Simulation summary

| Crystal | Space group | System | Theory | Remark | Result |
|---|---|---|---|---|---|
| KSb4F13 | I4/m | - | r2SCAN+rVV10 shifted to the HSE06 gap | - | real part of the refractive index at 589 nm with the electric field perpendicular to c 1.69; refractive index for 589 nm light polarised parallel to the c-axis 1.71 |
| silver bismuth selenide | Fdd2 | - | r2SCAN+rVV10 shifted to the HSE06 gap | - | refractive index n$_a$ at 589 nm 4.99; RI at 589 nm (along b) 5.30; refractive index for 589 nm light polarised parallel to the c-axis 4.95 |
| Cs3Sr2US6 | C2/m | - | r2SCAN+rVV10 shifted to the HSE06 gap | - | refractive index n for 589 nm light polarised normal to (001) 2.11; refractive index n$_a$ at 589 nm 2.13; RI at 589 nm (along b) 2.14 |
| Cd$_3$In$_2$Br$_8$ | C2/m | - | r2SCAN+rVV10 shifted to the HSE06 gap | - | RI at 589 nm (along b) 2.12; refractive index n for 589 nm light polarised at 16° to the c axis 2.14; refractive index at 589 nm in a direction 34° from the a axis 2.23 |
| TiV$_2$Se$_4$ | C2/m | - | r2SCAN shifted to the HSE06 gap | - | refractive index at 589 nm in a direction 53° from the a axis 2.33; RI at 589 nm (along b) 2.97; refractive index n for 589 nm light polarised at 24° to the c axis 3.33 |
| RuMo$_2$Te$_4$ | P$\bar{1}$ | - | r2SCAN+rVV10 shifted to the HSE06 gap | - | refractive index at 589 nm in a direction 43° from the a axis 3.93; refractive index n for 589 nm light polarised at 46° to the c axis 4.30; n(589 nm) at 12° from the b axis 4.33 |
| barium ruthenate | P3m1 | - | r2SCAN shifted to the HSE06 gap | - | real part of the refractive index at 589 nm with the electric field perpendicular to c 2.07; refractive index for 589 nm light polarised parallel to the c-axis 0.91 |
| Li$_2$BaPu$_2$O$_7$ | I4/mmm | - | r2SCAN shifted to the HSE06 gap | - | real part of the refractive index at 589 nm with the electric field perpendicular to c 2.24; refractive index for 589 nm light polarised parallel to the c-axis 2.23 |
| PbReO$_4$I | Pmn2$_1$ | - | r2SCAN shifted to the HSE06 gap | - | refractive index n$_a$ at 589 nm 2.50; RI at 589 nm (along b) 2.39; refractive index for 589 nm light polarised parallel to the c-axis 2.28 |
| Rb$_2$FePu$_3$O$_{12}$ | C2/m | - | r2SCAN shifted to the HSE06 gap | - | refractive index at 589 nm in a direction 8° from the a axis 2.52; RI at 589 nm (close to the ab-plane normal) 2.60; RI at 589 nm (along b) 3.06 |
| CaB12H12 | C2/c | - | r2SCAN shifted to the HSE06 gap | - | RI at 589 nm (close to the ab-plane normal) 1.84; RI at 589 nm (along b) 1.87; refractive index at 589 nm in a direction 3° from the a axis 1.87 |
| GeP$_2$Se$_6$ | R3 | - | r2SCAN+rVV10 shifted to the HSE06 gap | - | real part of the refractive index at 589 nm with the electric field perpendicular to c 3.35; refractive index for 589 nm light polarised parallel to the c-axis 3.06 |
| CaCrAs$_2$O$_7$ | P2$_1$/c | - | r2SCAN+U shifted to the HSE06 gap | - | refractive index n for 589 nm light polarised at 34° to the c axis 1.80; refractive index at 589 nm in a direction 55° from the a axis 1.80; RI at 589 nm (along b) 1.82 |
| vanadium disulfide | Fmm2 | - | r2SCAN+rVV10 shifted to the HSE06 gap | - | refractive index n$_a$ at 589 nm 3.82; RI at 589 nm (along b) 3.35; refractive index for 589 nm light polarised parallel to the c-axis 3.89 |
| Sb(SH)S | Pnma | - | r2SCAN+rVV10 shifted to the HSE06 gap | - | refractive index n$_a$ at 589 nm 2.83; RI at 589 nm (along b) 3.54; refractive index for 589 nm light polarised parallel to the c-axis 3.27 |
| Cs2SrCo3F12 | C2/m | - | r2SCAN+U shifted to the HSE06 gap | - | n(589 nm) at 45° from the b axis 1.50; n(589 nm) at 46° from the b axis 1.60; refractive index at 589 nm in a direction 7° from the a axis 1.63 |
| Li$_2$BiNpTe$_4$ | P2/m | - | r2SCAN+rVV10 shifted to the HSE06 gap | - | refractive index at 589 nm in a direction 8° from the a axis 3.86; RI at 589 nm (close to the ab-plane normal) 4.00; RI at 589 nm (along b) 4.10 |
| Cs$_2$NaTl$_3$Br$_6$ | C2/m | - | r2SCAN+rVV10 shifted to the HSE06 gap | - | refractive index n for 589 nm light polarised normal to (001) 1.94; RI at 589 nm (along b) 1.96; refractive index n$_a$ at 589 nm 1.97 |
| RbKPb2F6 | Amm2 | - | r2SCAN shifted to the HSE06 gap with spin–orbit coupling | - | refractive index n$_a$ at 589 nm 1.70; RI at 589 nm (along b) 1.69; refractive index for 589 nm light polarised parallel to the c-axis 1.67 |
| La$_3$ONSe$_2$ | C2/m | - | r2SCAN shifted to the HSE06 gap | - | refractive index n for 589 nm light polarised at 15° to the c axis 2.54; RI at 589 nm (along b) 2.57; refractive index at 589 nm in a direction 20° from the a axis 2.60 |
| Ag2ZnScF7 | Imm2 | - | r2SCAN shifted to the HSE06 gap | - | refractive index n$_a$ at 589 nm 1.59; RI at 589 nm (along b) 1.59; refractive index for 589 nm light polarised parallel to the c-axis 1.58 |
| C$_4$H$_{14}$N$_2$O$_{10}$Te$_2$V$_2$ | P2$_1$/c | - | r2SCAN+U+rVV10 shifted to the HSE06 gap | - | RI at 589 nm (along b) 1.92; refractive index at 589 nm in a direction 7° from the a axis 1.94; RI at 589 nm (close to the ab-plane normal) 2.02 |
| RbAgBr$_6$ | P$\bar{1}$ | - | r2SCAN+rVV10 shifted to the HSE06 gap | - | refractive index n for 589 nm light polarised at 53° to the c axis 1.76; n(589 nm) at 34° from the b axis 1.87; refractive index n for 589 nm light polarised at 37° to the c axis 3.87 |
| monoclinic lanthanum tantalate | - | - | r2SCAN shifted to the HSE06 gap | - | refractive index at 589 nm in a direction 18° from the a axis 2.12; refractive index n for 589 nm light polarised at 29° to the c axis 2.14; RI at 589 nm (along b) 2.15 |
| Sr$_2$IF$_3$ | C2/m | - | r2SCAN shifted to the HSE06 gap | - | refractive index n for 589 nm light polarised at 12° to the c axis 1.72; refractive index at 589 nm in a direction 35° from the a axis 1.75; RI at 589 nm (along b) 1.77 |
| Tl2RuCl4F2 | #12 | - | r2SCAN+rVV10 shifted to the HSE06 gap | - | refractive index for 589 nm light polarised parallel to the c-axis 2.04; refractive index at 589 nm normal to the bc plane 2.10; RI at 589 nm (along b) 2.23 |
| HgSH | P2$_1$/c | - | r2SCAN+rVV10 shifted to the HSE06 gap | - | RI at 589 nm (along b) 2.44; refractive index n for 589 nm light polarised at 53° to the c axis 2.45; refractive index at 589 nm in a direction 27° from the a axis 3.31 |
| NH4V(NH3)O(PO4) | P21 | - | r2SCAN+U+rVV10 shifted to the HSE06 gap | - | refractive index n for 589 nm light polarised at 29° to the c axis 1.65; RI at 589 nm (along b) 1.69; refractive index at 589 nm in a direction 29° from the a axis 1.78 |
| C$_{12}$H$_{12}$ClFN$_2$O$_3$ | P$\bar{1}$ | - | r2SCAN+rVV10 shifted to the HSE06 gap | - | refractive index at 589 nm in a direction 43° from the a axis 1.51; refractive index n for 589 nm light polarised at 14° to the c axis 1.81; refractive index at 589 nm in a direction 49° from the a axis 2.46 |
| Pb$_3$HgTe$_4$ | P4/mmm | under 4 GPa | r²SCAN | doubtful | refractive index at 589 nm 4.628; absorption index k at 589 nm 4.071 |
| MgPa$_2$O$_6$ | Pnnm | - | r2SCAN shifted to the HSE06 gap | - | refractive index n$_a$ at 589 nm 1.97; RI at 589 nm (along b) 2.03; refractive index for 589 nm light polarised parallel to the c-axis 2.02 |
| NaBeVO$_4$ | I$\bar{4}$ | - | r2SCAN shifted to the HSE06 gap | - | real part of the refractive index at 589 nm with the electric field perpendicular to c 1.88; refractive index for 589 nm light polarised parallel to the c-axis 1.84 |